Simulation summary

Ag2CuO4 (space group I41/a, #88); r2SCAN+U+rVV10; net magnetization 0.00 Bohr magnetons per atom
Ba8RhPt2Ag (space group P2/m, #10); r²SCAN; density of electronic states at ε_F 0.35 per eV per atom